First-principles data

Crystal  Space group  Method  Remark  Result
LuCuMg₂W₄O₁₆  P2/c  HSE06  -  unit cell volume 555.8 Å³; number of atoms in the cell 48
RbLi₂CuS₂  I4/mmm  MACE-MPA-0 (machine-learned potential)  -  unit cell volume (Z = 2) 272.3 Å³; volume per atom 22.69 Å³
orthorhombic Ag₈SiS₆  -  PBEsol  it relaxed far from the starting structure  unit cell volume (60 atoms) 1133 Å³
IrAl₃  P2/c  PBEsol  -  unit cell volume (Z = 2) 115.4 Å³; volume per atom 14.43 Å³
Ra₃EuTa₂O₉  P-3m1  r2SCAN  -  unit cell volume 236.1 Å³; number of atoms in the cell 15; volume per atom 15.74 Å³
Sr₃Sc₂O₇  I4/mmm  r2SCAN  -  unit cell volume (24 atoms) 349.8 Å³
TiCo2Zn  I4/mmm  r2SCAN  -  unit cell volume (Z = 2) 97.60 Å³
Ba₃Ir(CN)₃  R-3c  r2SCAN  -  unit cell volume (hexagonal axes) 1302 Å³; number of atoms in the cell 60
Mg₃Rh₂Au  Cmmm  PBEsol  -  unit cell volume (Z = 2) 183.5 Å³; volume per atom 15.29 Å³
LiMg₂ZnInO₅  Cm  r2SCAN  -  unit cell volume 198.0 Å³; number of formula units Z 2
Mg₄Zn₄Se₃S₅  P1  PET-OMat-S+D3(BJ) (machine-learned potential)  -  unit cell volume 353.2 Å³; number of formula units Z 1
KNbSiO₅  P4₁  r2SCAN  -  unit cell volume 479.7 Å³; number of formula units Z 4
CaCuTeF  P4/nmm  LAK  -  unit cell volume (8 atoms) 155.9 Å³
Rh₄GaSb  Cmcm  r2SCAN  -  unit cell volume 356.4 Å³; number of formula units Z 4
Bi₃SbSi₆S₁₈  P3  r2SCAN  -  unit cell volume 748.2 Å³; number of formula units Z 1; volume per atom 26.72 Å³
LuZrInAl  P4mm  HSE06  -  unit cell volume 87.16 Å³; number of formula units Z 1